DFT results

formula; symmetry; functional; result
PdSCl; No. 12; rev-vdW-DF2; "unit cell volume 256.0 Å³; number of formula units Z 4; volume per atom 21.33 Å³"
dipotassium monosulfide; No. 62; r2SCAN+rVV10; volume of the conventional unit cell (12 atoms) 357.8 Å³
Mg3CdCu2; P4/mmm; optB88-vdW; volume of the unit cell (6 atoms) 103.6 Å³
rock-salt columbium carbide; No. 225; revPBE; cell volume (8 atoms) 90.66 Å³
Sc3Ga5; No. 62; r²SCAN; "volume of the conventional unit cell (32 atoms) 577.0 Å³; volume per atom 18.03 Å³"
LaMg; Imma; PET-MAD-S 1.6 (machine-learned potential); "volume of the conventional unit cell (Z = 4) 247.1 Å³; volume per atom 30.89 Å³"
TaNb3C4; R-3m; GGA-PBEsol; "conventional cell volume (hexagonal axes, 24 atoms) 263.9 Å³; volume per atom 11.00 Å³"
RbLi(NH2)2; No. 62; r2SCAN+rVV10; "conventional cell volume 328.0 Å³; number of atoms in the cell 32"
Ti2As; No. 139; r²SCAN; volume of the unit cell (12 atoms) 190.8 Å³
Ti3Mo3C2N4; No. 164; r2SCAN+D3(BJ)-ATM; "conventional cell volume 121.1 Å³; number of formula units Z 1"
Be2PbS3; P-3m1; GGA-PBEsol; unit cell volume (Z = 1) 95.49 Å³
Hf3ZrO8; No. 111; GGA-PBEsol; "volume of the unit cell 130.4 Å³; number of formula units Z 1"